KInSiTe4 (I222) was studied in r²SCAN, where its cell volume V (14 atoms) equals 537.7 Å³.

FeVF6 (R-3) was studied in r2SCAN+U, where its cell volume V (hexagonal axes) equals 299.5 Å³ and its number of formula units Z equals 3.